r²SCAN gives Nb4CN3 in P2/m an electron-phonon coupling constant λ of 0.393 and an electrons' mean free path at 300 K of 6.807 nm.
r²SCAN gives TaZr2MoP4 in Pmm2 (on the lattice of TaNb2MoP4) an electron-phonon coupling constant λ of 0.536 and an electrons' mean free path at 300 K of 3.295 nm.
r²SCAN gives PdRh2 in Immm an electron-phonon coupling constant λ of 0.488 and an electrons' mean free path at 300 K of 4.241 nm.
r²SCAN predicts that CaYCu2Ga4 in Amm2 has an electron-phonon coupling constant λ of 0.271 and an electrons' mean free path at 300 K of 10.90 nm.
r²SCAN gives BaLaN4 in C2 an electron-phonon coupling constant λ of 0.449 and an electrons' mean free path at 300 K of 5.081 nm.
r²SCAN predicts that Ti2Zr2N3 in C2/m (on the lattice of Ti2V2N3) has an electron-phonon coupling constant λ of 0.457 and an electrons' mean free path at 300 K of 6.342 nm.
PBEsol gives TiSe in Pm-3m an electron-phonon coupling constant λ of 0.355 and an electrons' mean free path at 300 K of 7.132 nm.